Computed values

AgHg2BS4(110) surface in Pmn2_1 / r²SCAN+rVV10 / surface ionization energy: 5.67 eV